| formula | symmetry | method | remark | result |
|---|---|---|---|---|
| PbBi3Fe3TiO12 | R3 | GGA-PBEsol | doubtful | unit cell volume (hexagonal axes) 712.5 Å³; number of atoms in the cell 60; volume per atom 11.87 Å³ |
| Sr₂Ca₂Pb₂P₂BiSb | No. 8 | optB88-vdW | - | cell volume V 671.5 Å³; number of formula units Z 2; volume per atom 33.57 Å³ |